With r2SCAN+U, we obtain for MnGa$_4$O$_8$ (space group C2/m) a site moments (Mn) of 2.61 μB. With DFT (LDA), we obtain for LaScPt$_2$Zn (space group I-4m2) ((001) biaxial strain, ε = +3%) a density of states within about 0.2 eV of the Fermi level of 0.767 states/eV per atom. With r2SCAN+rVV10, we obtain for Sr$_3$CaBr$_6$Cl$_2$ (space group C2/m) an electron density of states mass of 0.43 m_e, an effective density of conduction states at 300 K of 7.2e+18 per cm³, a distance to the next conduction band of 0.03 eV, a hole mass of 2.5 m_e, a hole density of states mass of 2.8 m_e and an effective density of valence states at 300 K of 1.2e+20 per cm³. Calculations on MnAuHg (space group I4mm) with DFT-r2SCAN yield a formation energy of -0.1 eV per atom. With DFT-HSE06, we obtain for SrMnGe$_2$S$_6$ (space group C2/c) a computed least direct gap of 2.86 eV. With r2SCAN+rVV10, we obtain for the CdAs$_2$(110)/SnTe(100) interface, coincidence cell 2 a work of separation of 0.776 J/m², a shortest distance across of 2.81 Å and an interface dipole of -0.466 eV. Calculations on platinum monoboride (PtB) (space group I4/mmm) with TM (remark: doubtful: it includes the strain energy of another functional's geometry) yield a formation energy of -0.1 eV per atom. With DFT-r2SCAN, we obtain for Sc$_2$Co$_3$Ir (space group P6$_3$/mmc) a sizes of spin moments (with spin-orbit coupling, Sc) of 0.17 μB and a sizes of spin moments (with spin-orbit coupling, Co) of 1.60 μB. Calculations on NH$_4$BeCl$_3$ (space group P1) with r2SCAN+rVV10 yield a hole mass (along a) of 5.9 m_e and a hole mass (at 5° from the normal to the ac plane) of 12 m_e. Calculations on Co$_5$Ni$_6$Ir (space group Immm) with DFT-r2SCAN yield a formation energy of 0.0 eV per atom. Calculations on Y$_6$CoRh (space group Pmn2$_1$) with DFT-r2SCAN yield a volume of 27 Å³ per atom. Calculations on TiZr$_2$C$_2$ (space group Immm) with HSE12 yield a volume of 14 Å³ per atom. With r2SCAN+rVV10, we obtain for TaSbSe$_4$ (space group C2/m) (remark: metallic, and in good metals electrons carry most of the heat) a bulk over shear modulus of 1.42, a longitudinal sound speed of 3.11 km/s, a transverse sound speed of 1.87 km/s, a mean sound speed of 2.07 km/s, a Debye temperature of 209 K and a minimum lattice thermal conductivity of 0.44 W/(m K). With DFT-r2SCAN, we obtain for a neutral Ba vacancy in BaZn2Sn2 (space group P4/nmm) (Ba-rich) a unrelaxed formation energy of 3.70 eV. Calculations on LiNi3C (space group Pm-3m) with DFT-PBEsol yield an elastic constant C44 of 28.12 GPa, a largest spin moment on one atom of 0.155 μB, a Poisson's ratio (Hill average) of 0.362, a longitudinal speed of sound in a polycrystal of 6.327 km/s, a transverse speed of sound in a polycrystal of 2.943 km/s and an elastic Debye temperature of 454.9 K. With DFT-r2SCAN, we obtain for Ba$_3$PdIn$_3$ (space group C2/m) a mean Bader basin volume (Ba) of 32.5 Å³, a mean Bader basin volume (Pd) of 29.3 Å³ and a mean Bader basin volume (In) of 40.2 Å³. With r2SCAN+D3(BJ), we obtain for Pd5SnSe2 (space group I4/mmm) (+3% biaxial strain in the (001) plane) a lowest optical phonon at the zone centre (negative if imaginary) of 70.42 cm⁻¹. With DFT-r2SCAN, we obtain for Am$_2$MoN$_4$ (space group Fddd) a nearest neighbours (Mo–N) of 1.86 Å and a nearest neighbours (Am–N) of 2.35 Å. Calculations on Cu5Mn2(PO4)4(OH)2 (space group P-1) with r2SCAN+U yield a gap slope with pressure of 0.5 meV/GPa, a computed gap slope with log volume of -0.05 eV, a log moment slope with log volume of 0.05 and a hydrostatic bulk modulus of 106 GPa. Calculations on Pm-3m TmAu(110) on F-43m ZnSe(110) with r2SCAN+rVV10 (remark: this method failed a lab check: work of separation) yield a work of separation of 1.39 J/m². With DFT-r2SCAN, we obtain for Y$_4$HfP$_5$ (space group I4/mmm) a daylight through a 10 nm film of 38 %, a width of hyperbolic range of 0.00 eV and a mean interband ε2 from 800 to 2500 nm of 3.4. Calculations on a two-dimensional structure of stage-2 lithiated graphite (LiC$_{12}$) (N = 3 layers) with r2SCAN+D3(BJ) yield a cleavage energy of 0.4 J/m². With DFT-r2SCAN, we obtain for Ca2RhPdZn (space group Imm2) a field gradient Vzz (Ca) of -2.51 ×10²¹ V/m², a field gradient's asymmetry (Ca) of 0.79, a quadrupole coupling size (Ca) of 2.47 MHz, a highest NQR line (Ca) of 0.494 MHz, a field gradient Vzz (Rh) of -10.7 ×10²¹ V/m² and a field gradient's asymmetry (Rh) of 0.55. With DFT-r2SCAN, we obtain for CaPt (space group P63/mmc) a mean interband ε2 from 800 to 2500 nm of 5.9.